First-principles data

crystal & space group & method & Cs-projected ⟨ωph⟩ [cm⁻¹] & Tb-projected ⟨ωph⟩ [cm⁻¹] & S-projected ⟨ωph⟩ [cm⁻¹] \\
\hline
CsTbS2 & R-3m & r2SCAN+rVV10 & 66 & 107 & 218 \\